DFT results

SnCa$_{3}$Sr$_{3}$S$_{8}$ (space group R$\bar{3}$m, rhombohedral), +3% uniaxial strain along [11-20], other dimensions held; PBEsol (remark: doubtful); average electronic part of the relative permittivity 5.027; directionally averaged long-wavelength refractive index 2.242
Nb5O2 (space group I4/mmm); HSE06+D3(BJ); DOS within ~0.2 eV of E$_{F}$ 0.466 states/eV per atom; polycrystalline shear modulus in the Voigt-Reuss-Hill approximation 78.99 GPa; E$_{Hill}$ 214.1 GPa; stiffness matrix element C11 367.0 GPa; stiffness matrix element C12 235.0 GPa; stiffness matrix element C13 139.5 GPa
In$_{5}$Co$_{2}$Sr (space group Immm, orthorhombic); r2SCAN; Sr 4d PDOS at E$_{F}$ (states/eV/Sr atom) 0.17; Co 3d PDOS at E$_{F}$ (states/eV/Co atom) 0.44; In 5s PDOS at E$_{F}$ (states/eV/In atom) 0.029; In 5p PDOS at E$_{F}$ (states/eV/In atom) 0.19
W(110) on Ca-ended CaTiO3(010) (orthorhombic perovskite structure); r2SCAN+rVV10 (remark: this method failed a lab check: a work of adhesion's change between two substrates); ideal work of separation (W$_{sep}$) 1.56 J/m2; W$_{ad}$ (capped at 2γ_metal) 1.56 J/m2; Young contact angle θ$_{Y}$ 127 °
MnMgSe$_{2}$ (space group P$\bar{4}$m2, tetragonal), +2% biaxial strain in the (001) plane; LDA; CBM effective mass 2.79 mₑ
ThY$_{4}$N$_{5}$ (space group C2/m, monoclinic); r2SCAN; density 7.16 g/cm3; signed distance to the hull of all other phases (positive above) 7 meV/atom; atomization energy per atom 6.55 eV per atom; DOS at the Fermi level 0.16 per eV per atom
Pt$_{2}$PdSrO$_{6}$ (space group Cmmm, orthorhombic); HSE06 + SOC; intrinsic conductivity normalised by the relaxation time τ at 900 K 0.00038 ×10¹⁸ per Ω m s
In$_{3}$AuPd$_{2}$Mg$_{3}$ (space group P$\bar{6}$2m, hexagonal); r2SCAN; occupation n_5p per In atom 2.7; E$_{F}$-referenced center of mass of the occupied In 5p partial DOS -3.14 eV
SrTeSe$_{2}$ (space group P4mm, tetragonal); PET-OMat-S (machine-learned potential) (remark: without LO-TO splitting); highest phonon wavenumber at q = 0 (without LO–TO splitting) 148 1/cm
Zn$_{6}$IrRu (space group Pmm2, orthorhombic); r2SCAN; first-neighbor distance r(Zn–Zn) 2.57 angstrom; nearest-neighbour Ru–Zn distance 2.60 angstrom; nearest-neighbour Ir–Zn distance 2.61 angstrom
CuRbF$_{5}$ (space group P4/mmm, tetragonal); r2SCAN; magnitude of e²qQ/h at the Cu site 33.3 MHz; highest-frequency Cu NQR line 16.7 MHz
Al$_{4}$BaO$_{7}$ (space group Pnma, orthorhombic), $\mathrm{O_{i}}$ defect, in the growth that favours it most; r2SCAN with HSE06 band edges (remark: further charges may be stable); ΔE$_{f}$(q = 0) with the Fermi energy at the VBM 2.43 eV; ΔE$_{f}$(q = -1) with the Fermi energy at the VBM 5.03 eV; ΔE$_{f}$(q = -2) with the Fermi energy at the VBM 7.76 eV
Cd2Mg4S3Se3 (space group P3m1); PBEsol; harmonic average of the effective mass of holes over crystal directions 0.418 mₑ; polycrystalline shear modulus in the Voigt-Reuss-Hill approximation 16.14 GPa; E$_{Hill}$ 43.99 GPa; stiffness matrix element C11 77.34 GPa; stiffness matrix element C12 46.05 GPa
GaCrVC (space group P3m1, trigonal), P3m1 order with 17% unlike pairs; OFR2 (remark: doubtful: it includes the strain energy of another functional's geometry); energy difference ΔE with respect to the P63mc ordered configuration -0.007 meV/atom
In$_{4}$Sb$_{3}$Bi (space group Amm2, orthorhombic); r2SCAN; minimum optical phonon frequency ω$_{min}$ at the Γ point (imaginary modes negative) 26.25 1/cm
CuCaGe$_{2}$O$_{6}$ (space group C2/c, monoclinic); r2SCAN; magnetization 0.089 T
SnZrF$_{6}$ (space group P2/c, monoclinic); r2SCAN+rVV10 (remark: without LO-TO splitting); highest phonon wavenumber at q = 0 (without LO–TO splitting) 556 1/cm
ReO$_{3}$Cl (space group P2$_{1}$/c, monoclinic); r2SCAN+rVV10; F$_{vib}$ including zero-point energy at 50 K 66 meV/atom; F$_{vib}$ including zero-point energy at 100 K 62 meV/atom; F$_{vib}$ including zero-point energy at 200 K 44 meV/atom; F$_{vib}$ including zero-point energy at 298 K 19 meV/atom; F$_{vib}$ including zero-point energy at 600 K -94 meV/atom; F$_{vib}$ including zero-point energy at 1000 K -298 meV/atom
BiPbRbBr$_{6}$ (space group P$\bar{3}$1c, trigonal); r2SCAN shifted to the HSE06 gap + SOC; n$_{∞}$ 2.06; ε$_{∞}$ 4.25; refractive index at 589 nm 2.21; long-wavelength birefringence 0.025; optical anisotropy Δn (589 nm) 0.038; Abbe no. 8.6
InTl$_{2}$Na$_{3}$O$_{6}$ (space group C2/m, monoclinic); r2SCAN; electron effective mass along b 0.27 mₑ; m$_{e}$* along a 0.27 mₑ; conduction-band effective mass normal to the (001) plane 0.33 mₑ
LaY3O6 (space group C2); r2SCAN (remark: signs depend on the cell's orientation); SHG tensor component d$_{16}$ -0.56 pm/V; SHG tensor component d$_{22}$ 0.16 pm/V; SHG tensor component d$_{23}$ 0.16 pm/V; SHG tensor component d$_{14}$ 0.01 pm/V
ZrCa$_{3}$Si$_{2}$O$_{9}$ (space group P2$_{1}$/c, monoclinic), $\mathrm{v_{Ca}}$ defect, site 4e at 0.36 0.08 0.39; r2SCAN with HSE06 band edges; number of unpaired electrons (q = -2) 0.00
Ag$_{6}$Cu$_{4}$ScZr (space group Pmn2$_{1}$, orthorhombic), 2 + 2 superlattice; MACE-MPA-0 (machine-learned potential); heat of formation -0.1 eV per atom
C22H13BrO3 (space group P-1); r2SCAN+rVV10; energy above the convex hull 238 meV/atom; atomization energy per atom 5.47 eV per atom; density 1.68 g/cm3